Computed values

Formula & Symmetry & Theory & Result \\
\hline
LaNi2Ag3 & P6/mmm & r2SCAN & ⟨q_Bader⟩(La) 1.52 e; ⟨q_Bader⟩(Ni) -0.25 e; ⟨q_Bader⟩(Ag) -0.34 e \\
Zn2NCl & Pna2_1 & r2SCAN & ⟨q_Bader⟩(Zn) 1.10 e; ⟨q_Bader⟩(N) -1.48 e; ⟨q_Bader⟩(Cl) -0.72 e \\
Tl2Cd3PuF12 & R-3m & r²SCAN+U & ⟨q_Bader⟩(Tl) 0.89 e; ⟨q_Bader⟩(Cd) 1.51 e; ⟨q_Bader⟩(Pu) 2.75 e; ⟨q_Bader⟩(F) -0.75 e \\
V5Ti3MgO16 & P1 & r²SCAN+U & ⟨q_Bader⟩(Mg) 1.76 e; ⟨q_Bader⟩(Ti) 2.35 e; ⟨q_Bader⟩(V) 2.11 e; ⟨q_Bader⟩(O) -1.21 e \\
SnSbF5 & Pbcm & r²SCAN+rVV10 & ⟨q_Bader⟩(Sn) 1.67 e; ⟨q_Bader⟩(Sb) 2.24 e; ⟨q_Bader⟩(F) -0.78 e \\
PtFe4Ti5 & P4/mmm & r2SCAN & ⟨q_Bader⟩(Ti) 1.27 e; ⟨q_Bader⟩(Fe) -1.20 e; ⟨q_Bader⟩(Pt) -1.55 e \\
ZrAuKTe3 & P2_1/m & r²SCAN+rVV10 & ⟨q_Bader⟩(K) 0.79 e; ⟨q_Bader⟩(Au) -0.37 e; ⟨q_Bader⟩(Zr) 1.81 e; ⟨q_Bader⟩(Te) -0.75 e \\
InAg3Y4 & R-3m & r2SCAN & ⟨q_Bader⟩(Y) 1.57 e; ⟨q_Bader⟩(Ag) -1.58 e; ⟨q_Bader⟩(In) -1.56 e \\
AlMnLa3S7 & P6_3 & r2SCAN & ⟨q_Bader⟩(La) 1.96 e; ⟨q_Bader⟩(Mn) 1.21 e; ⟨q_Bader⟩(Al) 2.35 e; ⟨q_Bader⟩(S) -1.35 e \\
ZnPt2Ca3 & Pnma & r2SCAN & ⟨q_Bader⟩(Ca) 1.35 e; ⟨q_Bader⟩(Pt) -1.96 e; ⟨q_Bader⟩(Zn) -0.14 e \\
SnZrSeS3 & Pmn2_1 & r²SCAN+rVV10 & ⟨q_Bader⟩(Zr) 2.20 e; ⟨q_Bader⟩(Sn) 1.58 e; ⟨q_Bader⟩(Se) -0.74 e; ⟨q_Bader⟩(S) -1.01 e \\
Mn6(PO4)4·H2O & Cc & r²SCAN+U & ⟨q_Bader⟩(Mn) 1.60 e; ⟨q_Bader⟩(H) 0.62 e; ⟨q_Bader⟩(P) 3.87 e; ⟨q_Bader⟩(O) -1.55 e \\
NH6CuSe2O6Cl & Pnma & r²SCAN+U & ⟨q_Bader⟩(N) -1.17 e; ⟨q_Bader⟩(H) 0.55 e; ⟨q_Bader⟩(Cu) 1.26 e; ⟨q_Bader⟩(Se) 2.10 e; ⟨q_Bader⟩(Cl) -0.77 e; ⟨q_Bader⟩(O) -1.14 e \\
half-Heusler SnIrTa & - & r2SCAN & ⟨q_Bader⟩(Ta) 1.50 e; ⟨q_Bader⟩(Ir) -1.91 e; ⟨q_Bader⟩(Sn) 0.40 e \\
Ca4AuSn3 & P4/mmm & r2SCAN & ⟨q_Bader⟩(Ca) 1.34 e; ⟨q_Bader⟩(Au) -1.41 e; ⟨q_Bader⟩(Sn) -1.32 e \\
L21 AlTiPd2 & - & r2SCAN & ⟨q_Bader⟩(Pd) -1.51 e; ⟨q_Bader⟩(Ti) 1.53 e; ⟨q_Bader⟩(Al) 1.49 e \\